r2SCAN meta-GGA predicts that BaAg₂Hg₂O₄ (space group P4/nbm) has a me* of 0.34 m_0.